Task: estimate the r2SCAN result for monoclinic intermetallic La₂Mg₃Ni₂Ga (Cm).
Answer: cell volume V (Z = 2) 338.1 Å³

Task: estimate the r2SCAN+D3(BJ) result for tetragonal Cu₂MgCl₄ (copper magnesium chloride) (P-42m).
Answer: cell volume V (Z = 1) 150.4 Å³

Task: estimate the PBEsol result for orthorhombic intermetallic Sc₄CoCu₃ (Pmm2).
Answer: cell volume V 133.3 Å³ and number of atoms in the cell 8

Task: estimate the r2SCAN result for tetragonal InSb₂O₄Br (P4/mmm).
Answer: cell volume V 126.7 Å³, number of formula units Z 1 and volume per atom 15.84 Å³

Q: What does SevenNet-l3i5 (machine-learned potential) give for monoclinic intermetallic NiFe (C2/m)?
A: The cell volume V (Z = 4) is 91.70 Å³.

Q: What does r2SCAN give for orthorhombic BaCu₂GeSe₂S₂ (Ama2)?
A: The cell volume V (32 atoms) is 761.3 Å³.

Q: What does r2SCAN give for BaCd2 (Imma)?
A: The cell volume V (Z = 4) is 382.2 Å³ and the volume per atom is 31.85 Å³.

Task: estimate the HSE12 result for SrMgAl3 (I-4m2).
Answer: cell volume V 234.9 Å³ and number of atoms in the cell 10

Task: estimate the LDA result for trigonal LaYCu₂Se₄ (lanthanum yttrium copper selenide) (P-3m1).
Answer: cell volume V (Z = 1) 235.6 Å³

Q: What does r2SCAN+rVV10 give for K4ZnP2 (R-3m)?
A: The cell volume V (hexagonal axes) is 703.1 Å³ and the number of formula units Z is 3.

Task: estimate the PBE+SOC result for wurtzite ZnO (P6₃mc).
Answer: cell volume V 49.18 Å³ and number of atoms in the cell 4

Q: What does r2SCAN give for tetragonal K₄Ba₄Bi₄HfSn₃O₂₄ (I-42m)?
A: The cell volume V is 1147 Å³ and the number of atoms in the cell is 80.

Q: What does LDA give for tetragonal Ta₂N (tantalum nitride) (I4₁/amd)?
A: The cell volume V (Z = 4) is 153.4 Å³ and the volume per atom is 12.79 Å³.

Task: estimate the PBEsol result for cubic intermetallic Sc₂RuCo (Fm-3m).
Answer: cell volume V (16 atoms) 243.9 Å³ and volume per atom 15.24 Å³

Q: What does optPBE-vdW give for triclinic C₁₀H₆N₂O₄ (P-1)?
A: The cell volume V (Z = 2) is 452.8 Å³.

Q: What does LDA give for hexagonal intermetallic Tl₃Pb (P6₃/mmc)?
A: The cell volume V is 220.2 Å³, the number of formula units Z is 2 and the volume per atom is 27.53 Å³.